Computed values

* tetragonal BaTiO<sub>3</sub>(210) on top of Te(10-10): r²SCAN+rVV10 shortest distance across 2.07 Å
* Au(111) on top of TlInSe<sub>2</sub>(110): r²SCAN+rVV10 shortest distance across 2.79 Å, interface dipole 1.20 eV
* Cu<sub>3</sub>NbS<sub>4</sub>(110) on top of GeSb<sub>2</sub>Te<sub>4</sub>(0001): r²SCAN+rVV10 shortest distance across 2.49 Å
* Fm-3m TaN(100) on P41212 SiO2(001): r²SCAN+rVV10 shortest distance across 1.75 Å
* P6/mmm NbAu2(11-20) on F-43m BeTe(110): r²SCAN+rVV10 shortest distance across 2.33 Å, interface dipole 0.725 eV
* Fm-3m NdS(100) on I-42m Cu2CdSnTe4(001): r²SCAN+rVV10 shortest distance across 2.45 Å, interface dipole -2.60 eV
* MnPt(110) on top of RbHoSe<sub>2</sub>(10-14), lattice match 2: r²SCAN+rVV10 shortest distance across 2.52 Å, interface dipole 1.30 eV
* MoSi<sub>2</sub>(001) on top of Mg<sub>3</sub>BN<sub>3</sub>(10-10): r²SCAN+rVV10 shortest distance across 1.75 Å, interface dipole 1.64 eV
* MoP(10-10) on top of Ba<sub>3</sub>As<sub>14</sub>(001): r²SCAN+rVV10 shortest distance across 2.33 Å, interface dipole 0.68 eV
* hexagonal C(0001) on top of K<sub>3</sub>OI(100): r²SCAN+rVV10 shortest distance across 3.13 Å, interface dipole 2.07 eV
* Fm-3m Al(111) on Fddd InOF(100): r²SCAN+rVV10 shortest distance across 1.75 Å, interface dipole -1.61 eV
* Zr<sub>3</sub>Al<sub>3</sub>C<sub>5</sub>(0001) on top of InGaAs<sub>2</sub>(112) [zincblende (110)]: r²SCAN+rVV10 shortest distance across 2.45 Å, interface dipole -2.13 eV
* Ti<sub>3</sub>Se<sub>4</sub>(11-20) on top of TiS<sub>2</sub>(0001): r²SCAN+rVV10 shortest distance across 2.46 Å, interface dipole -1.43 eV
* Nb<sub>4</sub>N<sub>5</sub>(001) on top of SiC<sub>2</sub>N<sub>4</sub>(100): r²SCAN+rVV10 shortest distance across 2.17 Å, interface dipole -3.85 eV
* Fe(110) on top of cubic C(110): r²SCAN+rVV10 shortest distance across 2.05 Å
* InGaP<sub>2</sub>(001) [zincblende (100)] on top of Ba<sub>4</sub>As<sub>2</sub>O(001): r²SCAN+rVV10 shortest distance across 2.59 Å